DFT results

compound, space group, system, method, ΔHf [eV per atom]
Sc1.8Lu0.2Si2O7, C2/m, random solid solution, r2SCAN meta-GGA, -3.44